Computed values

Compound  Space group  Theory  Result
hexagonal Fe3Mn  P-6m2  SevenNet-l3i5 (machine-learned potential)  cell volume V (4 atoms) 44.08 Å³
monoclinic C4H8Cl3GaO  P2_1/m  r2SCAN+rVV10  cell volume V (Z = 2) 420.6 Å³